{"formula": "Sr₁₂Al₁₄O₃₃", "sg": "#82", "xc": "r2SCAN", "m_n* parallel to the (001) plane [m0]": 0.52, "electron effective mass m_e* along the c direction [m0]": 0.54}
{"formula": "NbZn₃/3C-SiC (100) Schottky contact", "xc": "r2SCAN with HSE06 band edges", "remark": "this method failed its lab check", "Φ_Bn [eV]": 0.52, "Φ_Bp [eV]": 1.70}
{"formula": "SrCu₃Ge₄O₁₂", "sg": "#204", "case": "ε_biax = -1% in the (001) plane", "xc": "HSE06", "mean atomic volume [Å3/atom]": 9.4}
{"formula": "MgNbOsGa", "sg": "#216", "xc": "PBEsol", "average electron effective mass [m0]": 0.33}
{"formula": "rock-salt HgTe", "sg": "#225", "xc": "r2SCAN+rVV10", "incompressibility [GPa]": 59, "experiment": "HgTe (4-coordinated): bulk modulus = 42.3 GPa"}
{"formula": "Zn₄SeS₃", "sg": "#160", "case": "sulfur vacancy defect (Vac_S), 3a (0, 0, 0.56), allowed μ_i giving the lowest defect ΔH_f", "xc": "r2SCAN with HSE06 band edges", "remark": "further charges may be stable", "defect formation energy at mid-gap [eV]": 2.14}
{"formula": "Mg14FeCrO16", "sg": "Pmmm", "xc": "r2SCAN+U", "incompressibility [GPa]": 167}
{"formula": "NdMnO3", "sg": "Pnma", "xc": "r2SCAN+U", "incompressibility [GPa]": 152}
{"formula": "MgPd₃Sb", "sg": "#10", "xc": "r2SCAN", "Pd 4d PDOS at E_F (states/eV/Pd atom)": 0.23, "Sb 5s PDOS at E_F (states/eV/Sb atom)": 0.076, "Sb 5p PDOS at E_F (states/eV/Sb atom)": 0.47}
{"formula": "AgAs₂BiSe₆", "case": "two-dimensional (2D) nanosheet, keeping the AgP₂BiSe₆ lattice", "xc": "revTPSS", "remark": "doubtful", "VBM depth below vacuum [eV]": 5.70}
{"formula": "SrGa2Ge2O8", "sg": "P21/c", "case": "Li on Sr's site, in the growth that favours it most", "xc": "r2SCAN with HSE06 band edges", "defect formation energy of the +2 charge state for E_F at the valence band edge [eV]": 2.75, "defect formation energy of the 0 charge state for E_F at the valence band edge [eV]": 3.02, "defect formation energy of the -1 charge state for E_F at the valence band edge [eV]": 4.63}
{"formula": "La6Bi3TeSe2", "sg": "C2/m", "xc": "r2SCAN+rVV10", "formation energy from the elements [eV per atom]": -1.70}
{"formula": "rock-salt PbTe", "sg": "#225", "xc": "HSE06+D3", "calculated VBM–CBM gap [eV]": 1.02, "experiment": "band gap = 0.32 eV (direct)"}
{"formula": "GaAlAs₂", "sg": "#29", "xc": "HSE06", "calculated E_g (direct) [eV]": 2.05, "calculated band gap including spin-orbit coupling [eV]": 1.92}
{"formula": "Sc₂Fe₅CoB₂", "sg": "#127", "xc": "r2SCAN", "V_zz(Sc) [×10²¹ V/m²]": -1.53, "scandium electric field gradient (EFG) asymmetry parameter": 0.01, "size of the Sc NMR quadrupolar coupling C_Q [MHz]": 8.15, "frequency of the uppermost Sc NQR line [MHz]": 1.75, "V_zz(Co) [×10²¹ V/m²]": -0.63, "cobalt electric field gradient (EFG) asymmetry parameter": 0.00}
{"formula": "CaV(CO₃)₂", "sg": "#148", "xc": "r2SCAN+U", "size of the O NMR quadrupolar coupling C_Q [MHz]": 7.63, "frequency of the uppermost O NQR line [MHz]": 2.05}
{"formula": "R-3m Sb(0001) on Pm-3m SrTiO3(110)", "xc": "r2SCAN+rVV10", "remark": "this method failed a lab check: work of separation", "work of separation W_sep [J/m^2]": 0.35}
{"formula": "PdAg₂Ga₈", "sg": "#12", "xc": "r2SCAN", "Re ε_r at 633 nm wavelength": -24, "imaginary part of the dielectric function at 633 nm": 34}
{"formula": "amorphous Al3O3N", "case": "interstitial O", "xc": "HSE06", "remark": "this method failed its lab check in oxides; a learned potential made the glass; the carrier often lies away from the defect", "SD of the (-1/-2) level above E_V over sites [eV]": 0.19, "SD of the (+1/-2) level above E_V over sites [eV]": 0.31}
{"formula": "C₁₃H₉ClF₅N", "sg": "#7", "xc": "r2SCAN+rVV10 shifted to the HSE06 gap", "refractive index n along [010] at λ = 589 nm": 1.63, "refractive index at 21° from [001] at a wavelength of 589 nm": 1.66, "RI at 589 nm (vibration direction 33° from a)": 1.81}
{"formula": "Zr₂MoRh", "sg": "#123", "xc": "PBEsol", "incompressibility [GPa]": 173}
{"formula": "MgZnO2", "sg": "P3m1", "case": "holes", "xc": "HSE06+SOC", "Seebeck coefficient at 300 K and a carrier concentration of 1e+18 cm⁻³ [μV/K]": 708, "Seebeck coefficient at 300 K and a carrier concentration of 1e+19 cm⁻³ [μV/K]": 510, "Seebeck coefficient at 300 K and a carrier concentration of 1e+20 cm⁻³ [μV/K]": 316, "Seebeck coefficient at 300 K and a carrier concentration of 1e+21 cm⁻³ [μV/K]": 145}
{"formula": "Mg₂Y₂CuAu₃", "sg": "#107", "xc": "PET-MAD-S 1.6 (machine-learned potential)", "Voigt–Reuss–Hill shear modulus [GPa]": 28.87, "polycrystalline Young's modulus (Hill) [GPa]": 76.77, "elastic tensor component C11 [GPa]": 123.8, "elastic tensor component C12 [GPa]": 33.89, "elastic tensor component C13 [GPa]": 60.57, "elastic tensor component C33 [GPa]": 122.2}
{"formula": "FeAlH6", "sg": "R-3", "xc": "HSE03", "remark": "without LO-TO splitting", "highest phonon wavenumber at q = 0 (without LO–TO splitting) [cm-1]": 2075}